Calculations on In2Sn2BiSb in Pm, monoclinic with HSE06 hybrid DFT (remark: doubtful: it includes the strain energy of another functional's geometry) yield an energy relative to the composition-weighted average of InSnSb and InSnBi in their P3m1 forms of 2.348 meV atom⁻¹.